Computed values

## tetragonal MnTiTaO6 (P4_2nm, no. 102)
HSE06 results
theoretical minimum direct band gap: 2.65 eV
theoretical E_g (with SOC): 2.64 eV

## Ca2PF (Pmmn), +1% biaxial strain in the (001) plane
r2SCANh results
theoretical E_g: 2.05 eV

## monoclinic Ca3Ga2N4 (C2/m, no. 12)
r²SCAN results
electron Fröhlich parameter α_e: 0.922
stabilisation energy of the electron polaron: 62 meV
effective mass of the electron polaron: 0.36 mₑ
valence-band Fröhlich constant: 1.80
hole-polaron binding energy E_b: 123 meV
polaron-renormalized hole effective mass: 1.8 mₑ

## tetragonal Ba2P (I4_1/amd, no. 141)
GAM results
bulk modulus: 17 GPa

## monoclinic CaAuO2 (C2/m, no. 12)
PBEsol results
bulk modulus: 103 GPa

## K2NpSbSe4 (P2/m)
r2SCAN+rVV10 results
V_zz(Sb): -3.16 ×10²¹ V/m²
quadrupole asymmetry parameter for antimony: 0.79
absolute value of eQV_zz/h at the antimony nucleus: 41.4 MHz
highest NQR transition frequency for Sb: 11.3 MHz

## cubic KPuO3 (Pm-3m, no. 221)
r2SCAN+U results
K 3p electron count per atom (filled states): 5.9
mean energy of the filled potassium 3p states measured from the valence band edge: -12.07 eV
Pu 6d electron count per atom (filled states): 1.5
mean energy of the filled plutonium 6d states measured from the valence band edge: -3.10 eV
Pu 5f electron count per atom (filled states): 4.6
mean energy of the filled plutonium 5f states measured from the valence band edge: -1.85 eV

## LaV0.25Ti0.75O3 (Pnma, no. 62), random substitutional alloy
HSE06 results
theoretical E_g: 1.33 eV

## orthorhombic MgScCrS4 (Imma, no. 74)
r²SCAN results
density-of-states mass of conduction electrons: 1.6 mₑ
effective DOS N_c (T = 300 K): 4.8e+19 cm^-3
separation between the lowest conduction band and the next one of the same spin: 0.00 eV
m_h*: 1.4 mₑ
hole DOS mass m_dh: 2.1 mₑ
300 K effective density of valence-band states N_V: 7.5e+19 cm^-3

## rhombohedral Zr2Ru3Sb2 (01-12) (R3m, no. 160), terminated by half a layer of Ru, with 2 Sb beneath, from the bulk band edges
r²SCAN results
surface electron affinity: 3.74 eV

## YCo4Ge6 (I-42m)
r²SCAN results
frequency increase Δω of the highest Raman mode on a linear contraction of 1%: 21.4 1/cm

## tetragonal AgCd2AlTe4 (I-42m, no. 121), 300 K
r2SCAN+rVV10 results
wavenumber below which modes carry 50% of the heat in a polycrystal with 100 nm grains: 29 1/cm
wavenumber below which modes carry 90% of the heat in a polycrystal with 100 nm grains: 78 1/cm

## BaPt2In2 (I4/mmm)
r²SCAN results
density of states at the Fermi energy: 0.56 per eV per atom

## orthorhombic LuPd2Si (Pnma, no. 62), Sb incorporated on the Si sublattice, 1-in-8 replacement
r²SCAN results
cell length a: 7.217 angstrom
cell parameter along the b axis: 6.988 angstrom
lattice parameter c: 5.480 angstrom
average distance from the dopant site to its 6 nearest neighbors: 2.655 angstrom
lattice volume change on a per-atom basis: 2.359 %

## monoclinic Au2Ag3 (C2/m, no. 12)
LDA results
formation energy: -0.05 eV/atom

## tetragonal Nb8Pd (I4/mmm, no. 139)
MACE-MPA-0 (machine-learned potential) results
volume per atom: 17.9 Å3/atom

## monoclinic Na2TlGa3I6 (C2/m, no. 12)
r2SCAN+rVV10 results
formation energy: -0.73 eV/atom

## Fr2LiMnH6 (P-3m1)
r2SCAN + SOC results
MAE per unit volume: -0.12 MJ/m³
E_MAE: -0.13 meV per magnetic atom

## Ca3RhPd2 (Cmmm)
r²SCAN results
3d-projected local density of states at the Fermi level per eV per calcium atom: 0.24
4d-projected local density of states at the Fermi level per eV per rhodium atom: 0.33
4d-projected local density of states at the Fermi level per eV per palladium atom: 0.14

## RbIn3Cr2O8(OH)6 (R-3m)
r²SCAN results
average electron effective mass: 8.30 mₑ

## monoclinic PbMn5Cl12 (C2/m, no. 12)
r2SCAN+U+rVV10 results
formation energy: -1.56 eV/atom

## cubic LaPd3Rh4O12 (Im-3, no. 204)
r²SCAN results
11 component of the elastic stiffness tensor in Voigt notation: 364 GPa
12 component of the elastic stiffness tensor in Voigt notation: 175 GPa
44 component of the elastic stiffness tensor in Voigt notation: 85.7 GPa

## rhombohedral Ba2CaB6O12 (R-3, no. 148), 300 K
r²SCAN results
median phonon mean free path for heat conduction: 22 nm
median group speed of heat-conducting phonon modes: 2.8 km/s
median lifetime of heat-carrying phonons: 5.5 ps

## tetragonal La5Pt2Sn (I4/mcm, no. 140), 119Sn nuclear gamma resonance (NGR) spectrum
r²SCAN results
Sn isomer shift relative to CaSnO3 or SnO2: 1.81 mm/s
tin quadrupole splitting Δ: 0.29 mm/s
V_zz(Sn): -3.45 ×10²¹ V/m²
quadrupole asymmetry parameter for tin: 0.00

## HfO2(101) [P4_2/nmc] on Bi2Se3(0001) [R-3m]
r2SCAN+rVV10 with HSE06 band edges results
VBO (film relative to the substrate): -2.40 eV
CBO (film relative to the substrate): 3.69 eV

## ZnTe(110) [F-43m] on K2Se3(100) [Cmc2_1]
r2SCAN+rVV10 with HSE06 band edges results
VBO (film relative to the substrate): 1.00 eV
CBO (film relative to the substrate): 1.55 eV

## tetragonal ZrV2Ru3 (110) (P4/mmm, no. 123), 4.2 Å thick film
mBEEF results
remark: doubtful: it includes the strain energy of another functional's geometry
surface energy per unit area: 2.35 J m⁻²

## tetragonal Fe4Pd5Ag (P4/mmm, no. 123)
r²SCAN results
magnetic moment: 1.43 μB per atom

## tetragonal ScRhIrSi2 (I-4m2, no. 119)
r²SCAN results
shortest Si–Si bond length: 2.33 angstrom
shortest Ir–Si distance: 2.36 angstrom
shortest Rh–Si distance: 2.36 angstrom
shortest Sc–Si distance: 3.05 angstrom

## bixbyite Y2O3, interstitial K (K_i) diffusion, singly positive
CCSD(T) embedded in RPA+ results
remark: this method missed its lab check
ΔE_m for three-dimensional migration: 1.70 eV

## trigonal BaNiCuSi (P-3m1, no. 164)
r²SCAN results
5d-projected local density of states at the Fermi level per eV per barium atom: 0.42
3d-projected local density of states at the Fermi level per eV per nickel atom: 0.53
3d-projected local density of states at the Fermi level per eV per copper atom: 0.063
3p-projected local density of states at the Fermi level per eV per silicon atom: 0.28

## orthorhombic MgCd3O4 (Cmmm, no. 65)
HSE06 + SOC results
σ_aa/τ at zero doping and T = 900 K: 0.0031 ×10¹⁸ per Ω m s
σ_bb/τ at zero doping and T = 900 K: 0.0033 ×10¹⁸ per Ω m s
ratio of c-axis electrical conductivity to relaxation time at 900 K without doping: 0.0031 ×10¹⁸ per Ω m s